Simulation summary

Crystal & Method & Remark & Result \\
\hline
orthorhombic PtO2(010)/bixbyite Dy2O3(110) interface & r2SCAN+rVV10 with HSE06 band edges & 4f levels left out & valence-band offset (PtO2 minus Dy2O3) -0.25 eV; conduction-band offset (PtO2 minus Dy2O3) -3.63 eV \\
P-4m2 InGaP2(001) [zincblende (100)] on Pbca PdS2(001) & r2SCAN+rVV10 with HSE06 band edges & - & valence-band offset (InGaP2 minus PdS2) 0.33 eV; conduction-band offset (InGaP2 minus PdS2) 1.20 eV \\
C2/m Zn2V2O7(110) on I41/a BaMoO4(101) & r2SCAN+rVV10 with HSE06 band edges & - & valence-band offset (Zn2V2O7 minus BaMoO4) 0.0997 eV; conduction-band offset (Zn2V2O7 minus BaMoO4) -1.97 eV \\
monoclinic HfO2(111)/hexagonal LaSeF(10-10) interface & r2SCAN+rVV10 with HSE06 band edges & - & valence-band offset (HfO2 minus LaSeF) -2.29 eV; conduction-band offset (HfO2 minus LaSeF) 0.927 eV \\
cubic Li2S(111)/cubic CaS(100) interface & r2SCAN+rVV10 with HSE06 band edges & - & valence-band offset (Li2S minus CaS) 0.0166 eV; conduction-band offset (Li2S minus CaS) 0.946 eV \\
trigonal CaMg2As2(0001)/cubic SnTe(111) interface & r2SCAN+rVV10 with HSE06 band edges & - & valence-band offset (CaMg2As2 minus SnTe) -0.745 eV; conduction-band offset (CaMg2As2 minus SnTe) 0.843 eV \\
trigonal HfS2(0001)/hexagonal BN(0001) interface & r2SCAN+rVV10 with HSE06 band edges & - & valence-band offset (HfS2 minus BN) -0.13 eV; conduction-band offset (HfS2 minus BN) -3.80 eV \\
β-BeO2H2(001)/tetragonal SnO2(100) interface, fit 2 & r2SCAN+rVV10 with HSE06 band edges & - & valence-band offset (BeO2H2 minus SnO2) -0.546 eV; conduction-band offset (BeO2H2 minus SnO2) 4.20 eV \\